Simulation summary

Formula & Symmetry & Case & Functional & Remark & Result \\
\hline
L12 TiIr3 & Pm-3m & - & HSE06 & - & DOS near E$_F$ (about ±0.4 eV) 0.524 states/eV per atom \\
CaY$_8$ & #139 & - & r²SCAN & - & calculated density 4.00 g cm⁻³ \\
IrCo2Pt & P4/nmm & (100) surface, 5.6 Å film & HSE06 & - & DOS near E$_F$ (about ±0.2 eV) 0.393 states/eV per atom; spin polarisation in the vicinity of the Fermi level 12.53 % \\
Fm-3m La(100) on F-43m AlP(110) & - & - & r2SCAN+rVV10 with HSE06 band edges & this method failed a lab check: a barrier's change between two metals on one substrate & n-type Schottky barrier 0.62 eV; p-type Schottky barrier 1.64 eV \\
O$_9$Sr$_4$Ta$_2$ & #176 & electron transport & r2SCAN+SOC & - & maximum PF/τ at 300 K 3.1 ×10¹⁰ W/(m K² s); maximum PF/τ at 600 K 6.1 ×10¹⁰ W/(m K² s); maximum PF/τ at 900 K 7.1 ×10¹⁰ W/(m K² s) \\
CGaHf$_2$ & #166 & - & r²SCAN & - & DOS near E$_F$ (about ±0.2 eV) 0.258 states/eV per atom; Fermi velocity averaged over the Fermi surface 6.953 10⁵ m/s \\
C$_5$Ti$_8$ & #166 & - & r²SCAN & - & magnetic moment per atom 0.00 Bohr magnetons per atom \\
HfSe$_6$Zr$_2$ & #164 & electron transport & HSE06+SOC & - & absolute Seebeck coefficient S(T = 900 K) at doping level N = 1e+18 cm⁻³ -245 μV/K; absolute Seebeck coefficient S(T = 900 K) at doping level N = 1e+19 cm⁻³ -502 μV/K; absolute Seebeck coefficient S(T = 900 K) at doping level N = 1e+20 cm⁻³ -324 μV/K; absolute Seebeck coefficient S(T = 900 K) at doping level N = 1e+21 cm⁻³ -145 μV/K \\
BaKPSe$_4$ & #62 & - & r2SCAN+rVV10 & - & mean net atomic charge of K from Bader analysis 0.85 e; mean net atomic charge of Ba from Bader analysis 1.47 e; mean net atomic charge of P from Bader analysis 0.53 e; mean net atomic charge of Se from Bader analysis -0.71 e \\
melt-quenched amorphous 48SrO–35SiO$_2$–17MgO (mol%) & - & - & a learned potential & - & mass density (ρ) 3.654 g cm⁻³; total atom concentration 66.619 atoms/nm³; coordination number averaged over all cations 5.453 \\
ordered Sr$_{0.5}$Ca$_{0.5}$NiAs & #164 & - & r²SCAN & - & shear modulus μ 40.7 GPa; modulus of elasticity in tension 104 GPa; Poisson's ratio σ 0.28; calculated density 5.36 g cm⁻³; modulus of hydrostatic compression 75.0 GPa; universal anisotropy index A^U 0.22 \\
In$_4$Rh$_3$ & #166 & - & GGA-PBEsol & - & DOS near E$_F$ (about ±0.2 eV) 0.499 states/eV per atom \\
PtRb$_2$Se$_2$ & #71 & absolute temperature 300 K & r2SCAN+rVV10 & - & median mean free path Λ of thermal energy carriers 19 nm; median speed of heat-carrying phonons 1.8 km s⁻¹; median lifetime of the phonons responsible for heat conduction 9.4 ps \\
BiKLi$_2$ & #166 & - & PET-OMAD-S+D3(BJ) (machine-learned potential) & - & heat of formation -0.52 eV per atom \\
Nb$_3$Pt$_2$Rh$_3$ & #47 & - & r²SCAN & - & interband ε$_2$ at 0.5 eV 72; interband ε$_2$ at 0.75 eV 53; interband ε$_2$ at 1 eV 41; interband ε$_2$ at 1.25 eV 47; interband ε$_2$ at 1.5 eV 51; interband ε$_2$ at 2 eV 38 \\
Ge$_5$Se$_5$SnTe & #156 & - & r²SCAN & - & conduction-band effective mass 0.25 m₀ \\
AlCo$_2$Ge$_2$ & #164 & - & r²SCAN & - & Co–Ge nearest-neighbor distance 2.36 angstrom; Co–Al nearest-neighbor distance 2.44 angstrom \\
Fr$_2$S$_3$Zn$_2$ & #12 & - & r2SCAN+rVV10 & - & energy above the hull (EAH) 53 meV per atom; calculated density 5.76 g cm⁻³; ΔE$_f$ with SOC -1.130 eV per atom \\
CaOsSi & #129 & - & r²SCAN & - & Ca 3d contribution to N(E$_F$) in states per eV per Ca atom 0.17; Os 5d contribution to N(E$_F$) in states per eV per Os atom 0.60; Si 3p contribution to N(E$_F$) in states per eV per Si atom 0.22 \\
Co$_2$F$_8$Fe & #42 & - & HSE06 & - & calculated smallest valence-to-conduction band separation at the same k-point 2.02 eV \\
HfTeSe4 & C2/m & - & r2SCAN+rVV10 & - & pressure coefficient of the band gap dE_g/dP -71.4 meV/GPa; calculated volume deformation potential of the band gap a$_V$ 1.83 eV; calculated change in the smallest direct energy gap per unit volumetric strain 1.83 eV; modulus of hydrostatic compression 25.7 GPa \\
La$_3$O$_{12}$Sc$_5$ & #230 & absolute temperature 600 K & r²SCAN & - & ω at 50% κ$_{ph}$ accumulation 45 1/cm; ω at 90% κ$_{ph}$ accumulation 131 1/cm \\
CaMg$_2$Bi$_2$(0001) [P-3m1]/barium molybdate (001) [I4$_1$/a] interface & - & - & r2SCAN+rVV10 with HSE06 band edges & - & valence band discontinuity ΔE$_v$ (positive if higher in CaMg$_2$Bi$_2$) 5.42 eV; conduction band discontinuity ΔE$_c$ (positive if higher in CaMg$_2$Bi$_2$) 0.468 eV \\
BaBi$_3$ & #12 & - & r2SCAN+rVV10 & - & real part of the relative permittivity at 633 nm 9.3; imaginary permittivity ε″ at 633 nm 27 \\